Simulation summary

compound	symmetry	case	functional	remark	result
rhombohedral Cs6 Ge6 Hg1 Tl6	R-3	-	PBEsol	-	density ρ 6.10 g cm⁻³; energy relative to competing phases 69 meV atom⁻¹
monoclinic Ag4 Cd1 S7 Si2	Cc	indium-on-cadmium substitution	DD-RSH-CAM	further charges may be stable	charge-state transition level (+1/-1) referenced to the VBM 2.15 eV; charge-state transition level (+1/-1) under the CBM 0.75 eV